ScCdNi4 (F-43m) | mBEEF | unit cell volume (24 atoms) 315.5 Å³
LiTeO3F (C2/m, #12) | HSE06+D3(BJ) | cell volume (24 atoms) 337.3 Å³
Rb2Au3Tl (Pmma) | GGA-PBE | unit cell volume (Z = 2) 374.5 Å³
CrCu5 (C2/m, #12) | SevenNet-0 (machine-learned potential) | volume of the unit cell 144.3 Å³ | number of formula units Z 2